Simulation summary

Task: estimate the r2SCAN result for Ce<sub>3</sub>Cu<sub>4</sub>Sn<sub>4</sub> (Immm).
Answer: Ce-projected spin moment magnitude from a calculation with spin-orbit coupling 0.95 μ_B

Q: What does r2SCAN give for X1-La<sub>2</sub>SiO<sub>5</sub>?
A: The bulk modulus K is 101 GPa.

Q: What does r2SCAN give for Lu2BiO2 (I4/mmm)?
A: The absorption cross section per unit volume of a small sphere in water from 400 to 700 nm is 27 μm²/μm³ and the absorption cross section per unit volume of a small sphere in water from 700 to 1350 nm is 2.6 μm²/μm³.

Task: estimate the r2SCAN+rVV10 result for Ca3Ag2Sn2As4 (P-3m1).
Answer: atomic volume 25.2 Å³/atom

Q: What does G0W0 with spin-orbit coupling give for AuGeAs (C2)?
A: The calculated electronic band gap is 0.49 eV.

Q: What does r2SCAN with spin–orbit coupling give for TlAuSe (Pmma)?
A: The spin-splitting energy ΔE (VB) is 0.00 meV, the valence-band spin-splitting strength α<sub>v</sub> is 0.00 eV Å, the magnitude of the conduction-band spin splitting is 0.00 meV and the linear spin-splitting coefficient of the conduction band is 0.00 eV Å.

Q: What does r2SCAN give for Cu3GeSe2S2 (C2)?
A: The imaginary dielectric function ε<sub>2</sub> (interband only) at 0.5 eV is 21, the imaginary dielectric function ε<sub>2</sub> (interband only) at 0.75 eV is 6.3, the imaginary dielectric function ε<sub>2</sub> (interband only) at 1 eV is 3.1, the imaginary dielectric function ε<sub>2</sub> (interband only) at 1.25 eV is 1.5, the imaginary dielectric function ε<sub>2</sub> (interband only) at 1.5 eV is 1.1 and the imaginary dielectric function ε<sub>2</sub> (interband only) at 2 eV is 4.6.

Q: What does r2SCAN give for La<sub>8</sub>Zn<sub>2</sub>Al (C2/m)?
A: The average partial charge on lanthanum by Bader partitioning is 0.62 e, the average partial charge on zinc by Bader partitioning is -1.60 e and the average partial charge on aluminum by Bader partitioning is -1.73 e.

Q: What does r2SCAN give for Mg<sub>3</sub>Ni<sub>4</sub>Ge<sub>4</sub> (Immm)?
A: The Ni 3d contribution to N(E<sub>F</sub>) in states per eV per Ni atom is 0.46, the Ge 4s contribution to N(E<sub>F</sub>) in states per eV per Ge atom is 0.029 and the Ge 4p contribution to N(E<sub>F</sub>) in states per eV per Ge atom is 0.47.

Task: estimate the r2SCAN+rVV10 result for tetragonal ZnSnAs<sub>2</sub>(101) grown on tetragonal ZnSnP<sub>2</sub>(101), lattice match 3 (remark: not checked against measurements).
Answer: VBM of ZnSnAs<sub>2</sub> relative to ZnSnP<sub>2</sub> 0.38 eV and CBM of ZnSnAs<sub>2</sub> relative to ZnSnP<sub>2</sub> -0.63 eV

Q: What does r2SCAN with hybrid band edges give for Lu<sub>0.7</sub>Y<sub>0.3</sub>O<sub>1.29</sub>N<sub>0.14</sub> on a GaN substrate (remark: a learned potential made the glass)?
A: The valence band offset (barrier for holes) is 0.019 eV.

Task: estimate the r2SCAN+rVV10 shifted to the HSE06 gap result for C<sub>12</sub>H<sub>16</sub>NiS<sub>8</sub> (P1).
Answer: RI at 589 nm (vibration direction 29° from b) 1.71, refractive index n for 589 nm light polarised at 45° to the c axis 1.73 and refractive index for 589 nm light polarised at an angle of 13° to the a-axis 2.27

Task: estimate the r2SCAN result for TaNbIr<sub>2</sub>Sn<sub>2</sub> (Pm).
Answer: tin 5s occupation number per atom 1.3, occupied Sn 5s band centre relative to the VBM -7.78 eV, tin 5p occupation number per atom 2.9 and occupied Sn 5p band centre relative to the VBM -2.91 eV

Q: What does r2SCAN give for NaBaEuSi<sub>3</sub>O<sub>9</sub> (P2<sub>1</sub>2<sub>1</sub>2<sub>1</sub>)?
A: The shear modulus of elasticity is 37.5 GPa, the modulus of elasticity is 96.8 GPa, the transverse contraction ratio is 0.29, the ρ is 4.42 g/cc, the bulk modulus under hydrostatic loading is 76.9 GPa and the elastic anisotropy index Aᵁ is 0.25.

Task: estimate the r2SCAN shifted to the HSE06 gap with spin–orbit coupling result for Na4PbSi2Se6 (C2).
Answer: calculated excess of the optical onset over the energy gap 0.32 eV, optical absorption edge at 10 μm⁻¹ (direct transitions only) 2.90 eV, direct optical absorption coefficient α at λ = 589 nm 0.00 per μm and ideal PCE at 0.5 μm absorber thickness (direct transitions only) 9.1 %

Q: What does HSE06 give for Tl<sub>3</sub>Ce<sub>3</sub>HfS<sub>8</sub> (R-3m)?
A: The calculated electronic band gap is 1.97 eV.